First-principles data

At the DFT (r2SCAN) level, Ba3HfF10 [Cmcm] (300 K) shows a lattice thermal conductivity along the a axis within a single 100 nm grain of 0.84 W/m-K, a b-axis lattice thermal conductivity of a single 100 nm grain of 0.62 W/m-K and an intragranular κ_lat along the c axis (grain size 100 nm) of 1.1 W/m-K.
According to r²SCAN+U, Ba2Co(BO3)2 [C2/m] (at 300 K) has a lattice thermal conductivity along the a axis within a single 100 nm grain of 2.4 W/m-K, a b-axis lattice thermal conductivity of a single 100 nm grain of 2.5 W/m-K and an intragranular κ_lat along the c axis (grain size 100 nm) of 1.6 W/m-K.
At the r²SCAN+U level, ZnNiFe4O8 [R3m] (300 K) shows a lattice thermal conductivity along the a axis within a single 100 nm grain of 8.7 W/m-K, a b-axis lattice thermal conductivity of a single 100 nm grain of 8.7 W/m-K and an intragranular κ_lat along the c axis (grain size 100 nm) of 8.1 W/m-K.
According to DFT (r2SCAN), CaMg5P4 [P-3m1] (600 K) has a lattice thermal conductivity along the a axis within a single 100 nm grain of 1.4 W/m-K, a b-axis lattice thermal conductivity of a single 100 nm grain of 1.4 W/m-K and an intragranular κ_lat along the c axis (grain size 100 nm) of 1.4 W/m-K.
At the r²SCAN+rVV10 level, ZnIn2Se2S2 [P1] (300 K) shows a lattice thermal conductivity along the a axis within a single 100 nm grain of 2.8 W/m-K, a b-axis lattice thermal conductivity of a single 100 nm grain of 3.1 W/m-K and an intragranular κ_lat along the c axis (grain size 100 nm) of 3.4 W/m-K.
According to DFT (r2SCAN), ZnRuO4 [P2/c] (at 600 K) has a lattice thermal conductivity along the a axis within a single 100 nm grain of 2.1 W/m-K, a b-axis lattice thermal conductivity of a single 100 nm grain of 1.6 W/m-K and an intragranular κ_lat along the c axis (grain size 100 nm) of 3.4 W/m-K.
According to DFT (r2SCAN), TbBi2O4I [P4/mmm] (at 300 K) has a lattice thermal conductivity along the a axis within a single 100 nm grain of 6.0 W/m-K, a b-axis lattice thermal conductivity of a single 100 nm grain of 6.0 W/m-K and an intragranular κ_lat along the c axis (grain size 100 nm) of 0.80 W/m-K.
At the DFT (r2SCAN) level, rhombohedral holmium oxide fluoride (300 K) shows a lattice thermal conductivity along the a axis within a single 100 nm grain of 5.3 W/m-K, a b-axis lattice thermal conductivity of a single 100 nm grain of 5.3 W/m-K and an intragranular κ_lat along the c axis (grain size 100 nm) of 3.5 W/m-K.